Formula  Symmetry  Functional  Spin–orbit lowering of the HSE06 gap E_g [eV]
Lu₃BiSe₂  P3̄m1  HSE06 with spin-orbit coupling  0.00